Computed values

Crystal  Space group  Method  Result
Sc4MgNi  F-43m, #216  r2SCAN meta-GGA  energy above the ground-state hull 18 meV atom⁻¹; E_coh 3.92 eV per atom; N(EF) 0.97 per eV per atom; Sommerfeld parameter γ from the bare DOS at EF 13.68 mJ/(mol K²); theoretical density 3.37 g/cc
YIrPtSi2  P4/nmm, #129  r2SCAN meta-GGA  energy above the ground-state hull 0.0 meV atom⁻¹; E_coh 6.45 eV per atom; N(EF) 0.28 per eV per atom; Sommerfeld parameter γ from the bare DOS at EF 3.25 mJ/(mol K²); theoretical density 10.54 g/cc; E_form (SOC) -1.189 eV per atom